Computed values

crystal & symmetry & method & result \\
\hline
Y2Ni2In & P4/mbm & DFT (r2SCAN) & E_hull 34 meV atom⁻¹; atomisation energy per atom 4.49 eV per atom; D(EF) 0.63 per eV per atom; Sommerfeld constant without mass enhancement 7.35 mJ/(mol K²); mass density 6.85 g/cc \\
CN4Pa5 & Immm & DFT (r2SCAN) & E_hull 3 meV atom⁻¹; atomisation energy per atom 7.42 eV per atom; D(EF) 0.57 per eV per atom; Sommerfeld constant without mass enhancement 13.5 mJ/(mol K²); mass density 13.21 g/cc; formation energy E_f calculated with spin–orbit coupling (SOC) -1.585 eV per atom \\